First-principles data

Q: What does the study of doping limits (r2SCAN, against HSE06's band edges) give for Ba1 Mg2 N2 in P-3m1?
A: The n-type doping limit below the conduction-band bottom is -0.10 eV.

Task: estimate the the study of doping limits (r2SCAN, against HSE06's band edges) result for hexagonal gallium(III) sulfide.
Answer: n-type doping limit below the conduction-band bottom 0.20 eV and p-type doping limit above the valence-band top 0.28 eV